Simulation summary

| Crystal | Space group | Case | Method | Thermopower S with 1e+18 carriers/cm³ at room temperature [μV K⁻¹] | Thermopower S with 1e+19 carriers/cm³ at room temperature [μV K⁻¹] | Thermopower S with 1e+20 carriers/cm³ at room temperature [μV K⁻¹] | Thermopower S with 1e+21 carriers/cm³ at room temperature [μV K⁻¹] |
|---|---|---|---|---|---|---|---|
| Sn<sub>2</sub>S<sub>3</sub> | P2<sub>1</sub>/m | electron transport | HSE06 + spin-orbit coupling | -493 | -300 | -135 | -50 |